Q: What does PET-OMat-S (machine-learned potential) give for intermetallic Ni8Cu (I4/mmm, no. 139)?
A: The unit cell volume is 195.5 Å³ and the number of formula units Z is 2.

Task: estimate the GGA-PBEsol result for ZnAg2GeS2Se2 (Fmm2, no. 42).
Answer: unit cell volume 719.3 Å³ and number of formula units Z 4